DFT results

- monoclinic Ta₂CoSi₂ (C2/m, no. 12): r2SCAN meta-GGA stiffness matrix element C44 156 GPa, stiffness matrix element C55 129 GPa, stiffness matrix element C66 148 GPa, stiffness matrix element C15 12.4 GPa, stiffness matrix element C25 -1.5 GPa, stiffness matrix element C35 5.5 GPa
- orthorhombic LS2 (Pbcn, no. 60), at T = 600 K: r2SCAN meta-GGA intragranular κ_lat along the a axis (grain size 100 nm) 3.1 W/mK, b-axis lattice thermal conductivity of a single 100 nm grain 3.9 W/mK, grain-interior phonon thermal conductivity parallel to c at 100 nm grain size 3.0 W/mK
- orthorhombic Cs₂CoSe₂ (Ibam, no. 72): r2SCAN meta-GGA MFA critical temperature Tc 367 K, Curie-Weiss temperature θCW -353 K, magnon bandwidth W 69 meV, highest magnon speed 35 km/s, velocity of the slowest spin waves 2.9 km/s
- hexagonal Ta₃VS₆ (P6₃22, no. 182): r2SCAN meta-GGA bulk modulus K 102 GPa
- tetragonal Ca₂AgInSe₄ (I4̄2m, no. 121): HSE06 hybrid DFT D_calc 4.023 g/cm3, mean nearest-neighbour (NN) spacing 2.676 Å, unit-cell parameter a 6.424 Å, length of lattice vector c 12.38 Å, average distance between Ca and its 4 nearest neighbours 2.829 Å
- L12 Fe₃Ge: r²SCAN+DMFT at 600 K with a fixed double counting magnetic-ion contribution to the states at the poorer edge of the DMFT gap (0 if there is no gap or a wide band sets it) 0.00 %
- orthorhombic C₁₂H₁₂HoNaO₁₂(021) surface (C222₁, no. 20), HO (out of CHO₂) termination above O, half a plane of O, CO (out of CHO₂) and C₂H₂: r²SCAN+rVV10 out-of-plane displacement of outer hydrogen atoms (positive away from the slab centre) 0.54 Å, out-of-plane displacement of outer oxygen atoms (positive away from the slab centre) 0.09 Å
- Sr4CaO5 (I4/m), electrons: r²SCAN + spin-orbit coupling thermopower at 900 K for a doping level of 1e+18 cm⁻³ -662 μV/K, thermopower at 900 K for a doping level of 1e+19 cm⁻³ -464 μV/K, thermopower at 900 K for a doping level of 1e+20 cm⁻³ -269 μV/K, thermopower at 900 K for a doping level of 1e+21 cm⁻³ -96 μV/K
- trigonal SrSbTeO₆ (P3̄1c, no. 163): HSE06 hybrid DFT computed band-gap energy 0.90 eV
- stannite-type Cu₂CdSnTe₄, magnesium dopant on a copper site, site fraction 1/8: GGA-PBEsol substitution energy E_sub -0.94 eV
- tetragonal CuHg₂AlS₄ (I4̄, no. 82): HSE06 + spin-orbit coupling intrinsic a-axis conductivity per unit relaxation time (σa/τ) at T = 900 K 0.0023 ×10¹⁸ per Ω m s, conductivity-to-relaxation-time ratio (undoped, c direction, 900 K) 0.0020 ×10¹⁸ per Ω m s
- tetragonal Y₃Fe₄Ni₂Ge₆ (I4/mmm, no. 139): r2SCAN meta-GGA D_calc 7.03 g/cm3, energy relative to the most stable decomposition products 8 meV/atom, energy of cohesion 4.79 eV per atom, Fermi-level density of states 0.50 per eV per atom
- cubic Sr₃Pt₄Ga₄ (I4̄3m, no. 217): r2SCAN meta-GGA Re(ε) at 633 nm -3.0, Im(ε) at 633 nm 10
- LiNbO₂(0001)/rhombohedral Ga₂O₃(0001): r²SCAN+rVV10 work of separation (WoS) 2.12 J/m², smallest cross-interface atomic separation 1.96 Å, dipole potential step across the interface -2.89 eV
- trigonal CsPbInCl₆ (P312, no. 149), -0.75% isotropic strain within the (0001) plane: HSE06 hybrid DFT lattice strain perpendicular to the (0001) planes 1.083 %
- Sb2SeS2 (Pnma), S vacancy, site 4c at 0.36 0.25 0.77, in the growth that favours it most: r²SCAN+rVV10 with HSE06 band edges (remark: By its imaginary polar vibration the perfect crystal would distort at 0 K, and these numbers are for the undistorted form) midgap formation energy 0.44 eV
- Cd6Te5S (P-421m): DD-r²SCANH with spin-orbit coupling computed band-gap energy 1.59 eV
- monoclinic Li₅GeP₃ (P2₁/c, no. 14): r2SCAN meta-GGA me* 0.88 m_e
- trigonal KNaNbBr₆ (P3̄1c, no. 163): r²SCAN+rVV10 me* 3.60 m_e
- Hf5TiC3N3 (P3m1), B substituting for N (site 2 of 3), 1 in 9: BEEF-vdW (remark: doubtful: it includes the strain energy of another functional's geometry) substitution energy E_sub 1.94 eV
- ilmenite-type NiMnO₃: PBEsol+U total (electronic + ionic) dielectric constant 12.9
- rhombohedral K₃(CO₃)F (R3̄c, no. 167), chlorine dopant on an oxygen site, under the most favorable growth conditions for the defect: r²SCAN with HSE06 band edges midgap formation energy 2.90 eV
- P_Si at the IrSi(001)/Si(111) interface, 1.3 × 10¹⁴ atoms per square centimeter: r2SCAN meta-GGA (remark: an idealized interface; this method failed its lab check) n-type SBH 0.12 eV, hole barrier height 0.66 eV
- triclinic C₁₂H₁₀Cl₂HgN₂O₄ (P1̄, no. 2): r²SCAN+rVV10 max. phonon frequency 3193 cm-1, DOS-weighted average phonon frequency ωav 1002 cm-1, equivalent Debye temperature for the first phonon frequency moment 1921 K, maximum phonon gap 1018 cm-1, vibrational energy at 0 K 186.3 meV/atom, constant-volume specific heat (Cv, 298 K) 0.634 kJ/(kg K)
- monoclinic Ca₃Pt₆PdB₂ (C2/m, no. 12): r2SCAN meta-GGA unit-cell parameter a 9.518 Å, unit-cell edge length b 5.492 Å, length of lattice vector c 8.217 Å
- melt-quenched amorphous In0.37Sn0.36Zn0.27Ox: r²SCAN+rVV10 (remark: a learned potential made the glass) Cahill–Pohl κ_min at 300 K 0.94 W/mK, high-temperature minimum thermal conductivity (Cahill model) 1.1 W/mK, longitudinal sound speed cL 5.21 km/s, transverse speed of sound 2.60 km/s
- tetragonal AuCuIn₄ (P4/mmm, no. 123): GGA-PBEsol minimum optical phonon frequency ω_min at the Γ point (imaginary modes negative) 67.27 cm-1
- hexagonal SmCuPb (P6₃mc, no. 186): r2SCAN meta-GGA formation energy per atom -0.53 eV per atom
- trigonal AcMo(PO₄)₂ (P3̄, no. 147): r²SCAN+U shifted to the HSE06 gap refractive index perpendicular to the c axis at 589 nm 1.83, refractive index for 589 nm light polarised parallel to the c-axis 1.86
- monoclinic trifluorophenylboronic acid (P2₁/c, no. 14): r²SCAN+rVV10 distance between the nearest hydrogen and oxygen atoms 0.97 Å, distance between the nearest carbon and hydrogen atoms 1.08 Å, distance between the nearest carbon and fluorine atoms 1.34 Å, distance between the nearest boron and oxygen atoms 1.36 Å, C–C nearest-neighbor distance 1.38 Å
- Gd2In (P63/mmc): r2SCAN meta-GGA computed band-gap energy 0.00 eV
- cubic La₅Ru₃Ga₂ (I2₁3, no. 199): r2SCAN meta-GGA SC transition temperature (mu star = 0.10) 4.6 K, SC transition temperature (mu star = 0.16) 2.6 K